Calculated properties

r2SCAN meta-GGA gives AcB<sub>2</sub>O<sub>4</sub>Br (P-1) an electron density of states mass of 3.1 m_e, an effective density of conduction states at 300 K of 1.4e+20 per cm³, a distance to the next conduction band of 0.01 eV, a hole mass of 1.8 m_e, a hole density of states mass of 6.0 m_e and an effective density of valence states at 300 K of 3.7e+20 per cm³. r2SCAN+rVV10 predicts that the potassium actinium plutonium sulfide K<sub>3</sub>AcPu<sub>2</sub>S<sub>6</sub> (C2/m) has an electron density of states mass of 7.6 m_e, an effective density of conduction states at 300 K of 5.3e+20 per cm³, a distance to the next conduction band of its spin of 0.02 eV, a distance to the conduction bottom of the other spin of 0.91 eV, a hole mass of 8.4 m_e and a hole density of states mass of 3.9 m_e. r2SCAN meta-GGA gives Rb<sub>2</sub>CaSi<sub>4</sub>O<sub>10</sub> (P-1) an electron density of states mass of 0.50 m_e, an effective density of conduction states at 300 K of 9e+18 per cm³, a distance to the next conduction band of 1.53 eV, a hole mass of 11 m_e, a hole density of states mass of 11 m_e and an effective density of valence states at 300 K of 9.1e+20 per cm³. r2SCAN+rVV10 gives Cs3KHg2Cl8 (P-3m1) an electron density of states mass of 0.63 m_e, an effective density of conduction states at 300 K of 1.3e+19 per cm³, a distance to the next conduction band of 0.49 eV, a hole mass of 3.8 m_e, a hole density of states mass of 6.0 m_e and an effective density of valence states at 300 K of 3.6e+20 per cm³. r2SCAN+rVV10 gives the strontium cerium silver bromide SrCeAg<sub>2</sub>Br<sub>8</sub> (P-1) an electron density of states mass of 32 m_e, an effective density of conduction states at 300 K of 4.6e+21 per cm³, a distance to the next conduction band of 0.09 eV, a hole mass of 2.7 m_e, a hole density of states mass of 4.4 m_e and an effective density of valence states at 300 K of 2.3e+20 per cm³. r2SCAN+rVV10 gives (NH4)4HgBr6 (P4/mnc) an electron density of states mass of 0.53 m_e, an effective density of conduction states at 300 K of 9.6e+18 per cm³, a distance to the next conduction band of 0.45 eV, a hole mass of 3.2 m_e, a hole density of states mass of 8.1 m_e and an effective density of valence states at 300 K of 5.8e+20 per cm³. r2SCAN meta-GGA predicts that TiNF (titanium nitride fluoride) (P4/nmm) has an electron density of states mass of 1.3 m_e, an effective density of conduction states at 300 K of 3.8e+19 per cm³, a distance to the next conduction band of 2.28 eV, a hole mass of 0.59 m_e, a hole density of states mass of 3.7 m_e and an effective density of valence states at 300 K of 1.8e+20 per cm³. r2SCAN meta-GGA predicts that SnB<sub>2</sub>S<sub>4</sub> (Cccm) has an electron density of states mass of 1.4 m_e, an effective density of conduction states at 300 K of 4.1e+19 per cm³, a distance to the next conduction band of 0.18 eV, a hole mass of 0.68 m_e, a hole density of states mass of 2.2 m_e and an effective density of valence states at 300 K of 7.9e+19 per cm³. r2SCAN+rVV10 gives TcI2F2 (Immm) an electron density of states mass of 3.6 m_e, an effective density of conduction states at 300 K of 1.7e+20 per cm³, a distance to the next conduction band of its spin of 0.00 eV, a hole mass of 1.9 m_e, a hole density of states mass of 3.0 m_e and an effective density of valence states at 300 K of 1.3e+20 per cm³. r2SCAN meta-GGA gives CaHg(CO<sub>3</sub>)<sub>2</sub> (R-3) an electron density of states mass of 1.3 m_e, an effective density of conduction states at 300 K of 3.5e+19 per cm³, a distance to the next conduction band of 2.79 eV, a hole mass of 2.2 m_e, a hole density of states mass of 5.3 m_e and an effective density of valence states at 300 K of 3e+20 per cm³. r2SCAN+rVV10 gives the rubidium thallium lead bromide Rb<sub>2</sub>Tl<sub>2</sub>PbBr<sub>6</sub> (C2/m) an electron density of states mass of 0.62 m_e, an effective density of conduction states at 300 K of 1.2e+19 per cm³, a distance to the next conduction band of 0.45 eV, a hole mass of 1.4 m_e, a hole density of states mass of 3.4 m_e and an effective density of valence states at 300 K of 1.6e+20 per cm³. r2SCAN+U predicts that the yttrium iron fluoride YFeF<sub>6</sub> (R-3) has an electron density of states mass of 49 m_e, an effective density of conduction states at 300 K of 8.6e+21 per cm³, a distance to the next conduction band of its spin of 0.00 eV, a hole mass of 24 m_e, a hole density of states mass of 21 m_e and an effective density of valence states at 300 K of 2.3e+21 per cm³. r2SCAN+U predicts that NiSeO<sub>2</sub> (P1) has an electron density of states mass of 8.0 m_e, an effective density of conduction states at 300 K of 5.7e+20 per cm³, a distance to the next conduction band of its spin of 0.25 eV, a hole mass of 2.4 m_e, a hole density of states mass of 4.9 m_e and an effective density of valence states at 300 K of 2.8e+20 per cm³. r2SCAN meta-GGA gives BiCuIO<sub>6</sub> (C2/c) an electron density of states mass of 9.3 m_e, an effective density of conduction states at 300 K of 7.1e+20 per cm³, a distance to the next conduction band of its spin of 0.61 eV, a hole mass of 16 m_e, a hole density of states mass of 10 m_e and an effective density of valence states at 300 K of 8.5e+20 per cm³. r2SCAN meta-GGA gives Ca<sub>2</sub>CmSbO<sub>6</sub> (Pc) an electron density of states mass of 0.42 m_e, an effective density of conduction states at 300 K of 6.7e+18 per cm³, a distance to the next conduction band of its spin of 0.34 eV, a distance to the conduction bottom of the other spin of 0.07 eV, a hole mass of 11 m_e and a hole density of states mass of 5.7 m_e. r2SCAN+U predicts that the lead cadmium manganese fluoride PbCdMnF<sub>6</sub> (P-31c) has an electron density of states mass of 0.42 m_e, an effective density of conduction states at 300 K of 6.9e+18 per cm³, a distance to the next conduction band of its spin of 0.75 eV, a distance to the conduction bottom of the other spin of 0.17 eV, a hole mass of 2.7 m_e and a hole density of states mass of 2.4 m_e. r2SCAN meta-GGA gives the rubidium scandium chromium oxide RbScCr<sub>2</sub>O<sub>8</sub> (Pnma) an electron density of states mass of 9.2 m_e, an effective density of conduction states at 300 K of 7e+20 per cm³, a distance to the next conduction band of 0.00 eV, a hole mass of 8.9 m_e, a hole density of states mass of 11 m_e and an effective density of valence states at 300 K of 8.7e+20 per cm³. r2SCAN meta-GGA gives Eu2BiInO7 (Imma) an electron density of states mass of 4.6 m_e, an effective density of conduction states at 300 K of 2.5e+20 per cm³, a distance to the next conduction band of its spin of 0.07 eV, a distance to the conduction bottom of the other spin of 1.16 eV, a hole mass of 3.2 m_e and a hole density of states mass of 3.5 m_e. r2SCAN+rVV10 gives C10H14Cl4N4Zn (C2/c) an electron density of states mass of 4.7 m_e, an effective density of conduction states at 300 K of 2.6e+20 per cm³, a distance to the next conduction band of 0.00 eV, a hole mass of 4.6 m_e, a hole density of states mass of 3.7 m_e and an effective density of valence states at 300 K of 1.8e+20 per cm³. r2SCAN+rVV10 predicts that Si<sub>3</sub>Cl<sub>8</sub> (octachlorotrisilane) (F-43c) has an electron density of states mass of 13 m_e, an effective density of conduction states at 300 K of 1.1e+21 per cm³, a distance to the next conduction band of 0.00 eV, a hole mass of 39 m_e, a hole density of states mass of 26 m_e and an effective density of valence states at 300 K of 3.4e+21 per cm³. r2SCAN meta-GGA gives conichalcite calcium copper arsenate hydroxide an electron density of states mass of 4.3 m_e, an effective density of conduction states at 300 K of 2.3e+20 per cm³, a distance to the next conduction band of its spin of 0.02 eV, a hole mass of 5.1 m_e, a hole density of states mass of 5.0 m_e and an effective density of valence states at 300 K of 2.8e+20 per cm³. r2SCAN+rVV10 predicts that Ba<sub>8</sub>AsP<sub>3</sub>Br<sub>4</sub> (R-3m) has an electron density of states mass of 1.1 m_e, an effective density of conduction states at 300 K of 2.9e+19 per cm³, a distance to the next conduction band of 0.00 eV, a hole mass of 4.5 m_e, a hole density of states mass of 7.2 m_e and an effective density of valence states at 300 K of 4.8e+20 per cm³. r2SCAN meta-GGA gives the sodium barium iridium oxide NaBa<sub>3</sub>IrO<sub>6</sub> (R-3c) an electron density of states mass of 5.6 m_e, an effective density of conduction states at 300 K of 3.3e+20 per cm³, a distance to the next conduction band of its spin of 0.00 eV, a hole mass of 27 m_e, a hole density of states mass of 13 m_e and an effective density of valence states at 300 K of 1.2e+21 per cm³. r2SCAN+U predicts that the lanthanum chromium ruthenium oxide LaCrRuO<sub>6</sub> (P-1) has an electron density of states mass of 15 m_e, an effective density of conduction states at 300 K of 1.5e+21 per cm³, a distance to the next conduction band of its spin of 0.00 eV, a hole mass of 8.0 m_e, a hole density of states mass of 7.9 m_e and an effective density of valence states at 300 K of 5.6e+20 per cm³.